Simulation summary

Crystal, Space group, Case, Theory, Result
InGa₅Se₅S, "Cm, monoclinic", -, HISS, electron effective mass m* 0.17 mₑ
ordered In₀.₇₅Ga₀.₂₅As₀.₂₅Sb₀.₇₅, "R3m, rhombohedral", "(10-10) biaxial strain, ε = -0.8%", GGA-PBEsol, out-of-plane strain normal to (10-10) 0.666 %
YRhH₃, "Cmcm, orthorhombic", -, r2SCAN meta-GGA, absorptive part ε_2 of the interband dielectric function averaged from 800 to 2500 nm 4.9
In₂TeS₄, "I4/m, tetragonal", absolute temperature 600 K, r²SCAN+rVV10, phonon thermal conductivity in the a direction inside one 100 nm grain 1.4 W/(m·K); phonon thermal conductivity in the b direction inside one 100 nm grain 1.4 W/(m·K); intragrain lattice thermal conductivity along c for a grain size of 100 nm 1.5 W/(m·K)